crystal & space group & case & functional & remark & result \\
\hline
GeNb2O6 & C2/c & holes & HSE06 + spin-orbit coupling & - & thermopower at 600 K for a doping level of 1e+18 cm⁻³ 691 μV/K; thermopower at 600 K for a doping level of 1e+19 cm⁻³ 493 μV/K; thermopower at 600 K for a doping level of 1e+20 cm⁻³ 296 μV/K; thermopower at 600 K for a doping level of 1e+21 cm⁻³ 110 μV/K \\
ThOsH6 & R-3m & at 2 GPa & r2SCAN meta-GGA & - & volume 9 A^3/atom \\
T1-pentamolybdenum trisilicide & - & calculated at 600 K & r2SCAN meta-GGA & - & median phonon mean free path for heat conduction 32 nm; median phonon group velocity (heat-carrying modes) 3.6 km/s; thermal-conductivity-weighted median phonon lifetime 8.1 ps \\
C5H6O4 & P-1 & - & r2SCAN+rVV10 & - & hole effective mass along a direction 16° from [01−1] 4.0 m₀; hole effective mass along a direction 11° from [111] 7.4 m₀; hole effective mass along a direction 24° from [10−1] 26 m₀ \\
SbAsTe3 & C2/m & - & HSE06 + spin-orbit coupling & - & undoped Seebeck coefficient along the third-best conducting direction at 300 K 234 μV/K; undoped Seebeck coefficient along the third-best conducting direction at 600 K 165 μV/K; undoped Seebeck coefficient along the third-best conducting direction at 900 K 104 μV/K \\
Bi2CuHfS5 & Cmc21 & - & r2SCAN+rVV10 & - & principal component of the electric field gradient at the copper site 4.48 ×10²¹ V/m²; EFG asymmetry parameter η at the Cu site 0.24; magnitude of the Cu quadrupole coupling constant 23.8 MHz; highest pure quadrupole resonance frequency of copper 12.0 MHz; principal component of the electric field gradient at the hafnium site -4.22 ×10²¹ V/m²; EFG asymmetry parameter η at the Hf site 0.89 \\
VFe3 & Pm-3m & under uniaxial strain of -0.5% in the [111] direction & DFT (PBEsol) & doubtful & total magnetic moment per atom 0.7 Bohr magnetons per atom \\
ScTi2TaO8 & I-4m2 & - & HSE06 hybrid DFT & - & computed E_g^dir 4.324 eV \\